Computed values

Within r2SCAN, CaCu$_{2}$Sb$_{2}$Sr (P$\bar{3}$m1, trigonal) is found to have a density of states at the Fermi level of 0.018 per eV per atom.
Cr3NiRh6 (P21/m) was studied in r2SCAN, where its density of states at the Fermi level equals 0.92 per eV per atom.
SrPd3CuB (P6/mmm) was studied in r2SCAN, where its density of states at the Fermi level equals 0.23 per eV per atom.
CaMnTi2N4 (Cmcm) was studied in r2SCAN, where its density of states at the Fermi level equals 0.35 per eV per atom.